* CsTa5W2Si14N28 (space group Pm): r2SCAN cell volume 678.0 Å³, number of atoms in the cell 50, volume per atom 13.56 Å³
* BaSrZr2O6 (space group P4/mmm): r2SCAN unit cell volume 145.9 Å³, number of formula units Z 1, volume per atom 14.59 Å³
* SiGe (space group Iba2): PET-OMat-S (machine-learned potential) unit cell volume 319.2 Å³, number of formula units Z 8
* CaFe2O4-type SrIn2O4: revPBE cell volume (28 atoms) 393.7 Å³
* Ir15O2 (space group P-3): r2SCAN unit cell volume (17 atoms) 248.7 Å³
* MoSi2-type OsAl2: TM unit cell volume (Z = 2) 82.00 Å³
* Ho5CoSb2 (space group Pnma): r²SCAN+rVV10 unit-cell volume 809.9 Å³, number of formula units Z 4
* Sn2Mg2S3Se (space group Pmm2): HSE06 volume of the conventional unit cell 231.5 Å³, number of atoms in the cell 8
* Sb2SiO5 (space group C2/c): r²SCAN+rVV10 unit cell volume (Z = 4) 438.1 Å³, volume per atom 13.69 Å³
* Sc3Pd2Al3Si (space group P-62m): PET-OMAD-S (machine-learned potential) volume of the conventional unit cell 154.7 Å³, number of formula units Z 1, volume per atom 17.19 Å³
* LaPt3 (space group Pm-3m): r²SCAN+rVV10 unit-cell volume 73.72 Å³, number of formula units Z 1, volume per atom 18.43 Å³
* Al2AsP (space group P3m1): PBE volume of the conventional unit cell 88.62 Å³, number of formula units Z 1
* YVO4 (space group I4_1/amd): PBEsol cell volume V (24 atoms) 315.6 Å³
* MnRu2Sn (space group P4/mmm): PBEsol unit cell volume 58.35 Å³, number of atoms in the cell 4
* BaPdSc2O6 (space group I4/mmm): r2SCAN conventional cell volume (Z = 4) 591.6 Å³
* CoFe (space group Pm-3m): SCAN unit cell volume (2 atoms) 22.48 Å³